First-principles data

Within HSE, ZrRh (Pnma) (on the lattice of ZrAl) is found to have a calculated band-gap energy of 0.00 eV. Experiment gives unstrained ZrRh (phase not stated) a band gap of 0 eV (a metal, no gap).